Simulation summary

BaFePoO6 (space group C2) | r²SCAN+U | mean Bader basin volume (Ba): 26.0 Å³ | mean Bader basin volume (Fe): 7.1 Å³ | mean Bader basin volume (Po): 12.2 Å³ | mean Bader basin volume (O): 16.0 Å³
rhombohedral PtNiF<sub>6</sub> (space group R-3, No. 148) | DFT (r2SCAN) (remark: without scattering by spins) | lattice thermal conductivity along a at 300 K by the Boltzmann equation in r2SCAN: 10.66 W/(m K) | lattice thermal conductivity along b at 300 K by the Boltzmann equation in r2SCAN: 10.66 W/(m K) | lattice thermal conductivity along c at 300 K by the Boltzmann equation in r2SCAN: 14.86 W/(m K) | mean lattice thermal conductivity with one isotope of each element at 300 K by the Boltzmann equation in r2SCAN: 12.11 W/(m K) | lattice thermal conductivity in its best direction at 300 K by the Boltzmann equation in r2SCAN: 14.86 W/(m K)
hexagonal CuH (space group P6<sub>3</sub>mc, No. 186) | DFT (r2SCAN) | elastic constant C33: 167 GPa | elastic constant C44: 37.3 GPa | elastic constant C66: 36.1 GPa
RbUSeS (space group R3m) | r²SCAN+rVV10 | states at Fermi level with spin-orbit coupling: 0.13 per eV per atom
Rh4In3Ga (space group P4/mmm) | DFT (r2SCAN) | electrons per atom (filled shells, Ga 4s): 1.0 | band centre from the Fermi level (filled shells, Ga 4s): -7.80 eV | electrons per atom (filled shells, Ga 4p): 2.0 | band centre from the Fermi level (filled shells, Ga 4p): -4.37 eV
orthorhombic Mo<sub>3</sub>HoB<sub>7</sub> (space group Pnma, No. 62) | DFT (r2SCAN) | states at the Fermi level per eV per atom of its element (Ho 5d): 0.18 | states at the Fermi level per eV per atom of its element (Mo 4d): 0.57 | states at the Fermi level per eV per atom of its element (B 2p): 0.085
hexagonal Al<sub>6</sub>Pd<sub>4</sub>Ca (space group P-6m2, No. 187), Ni<sub>Pd</sub> (9-fold site), 1/12 substitution | DFT (r2SCAN) | density of states within about 0.4 eV of the Fermi level: 0.327 states/eV per atom
orthorhombic Ga<sub>4</sub>RhFeSc<sub>2</sub> (space group Amm2, No. 38) | DFT (r2SCAN) | largest spin moment within a sphere: 2.57 μB
tetragonal Au<sub>4</sub>RhMg<sub>2</sub> (space group I4/mmm, No. 139) | hybrid DFT (HSE06) | calculated band gap: 0.00 eV
trigonal Cd<sub>2</sub>MgS<sub>3</sub> (space group P3m1, No. 156), (0001) plane strained biaxially by -2% | DFT (LDA) | calculated smallest direct gap: 1.527 eV
orthorhombic Na<sub>4</sub>KGeAs<sub>3</sub> (space group Pnma, No. 62) | r²SCAN+rVV10 | band centre from the valence band top (filled shells, As 4s): -9.57 eV | electrons per atom (filled shells, As 4p): 4.3 | band centre from the valence band top (filled shells, As 4p): -1.36 eV
Si/SiSn (Sn fraction 0.03125) heterojunction, coherently strained to (110)-oriented Si<sub>0.75</sub>Ge<sub>0.25</sub> | HSE06+SOC | electron barrier from the first layer into the second: 0.0382 eV | hole barrier from the first layer into the second: -0.0602 eV | calculated first layer's gap: 1.05 eV | calculated second layer's gap: 1.03 eV